Calculated properties

SnInPt2Sr in P21/m, monoclinic; DFT (r2SCAN); mean Bader charge (Sr): 1.46 e; mean Bader charge (Pt): -1.26 e; mean Bader charge (In): 0.45 e; mean Bader charge (Sn): 0.62 e
NbI3BrCl in P-1, triclinic; r2SCAN+rVV10; mean Bader charge (Nb): 1.95 e; mean Bader charge (I): -0.32 e; mean Bader charge (Br): -0.44 e; mean Bader charge (Cl): -0.54 e
GaPt in Pnma, orthorhombic; DFT (r2SCAN); mean Bader charge (Pt): -0.82 e; mean Bader charge (Ga): 0.82 e
Al4Ga3Zn in Pmna, orthorhombic; DFT (r2SCAN); mean Bader charge (Zn): -0.20 e; mean Bader charge (Ga): -0.47 e; mean Bader charge (Al): 0.40 e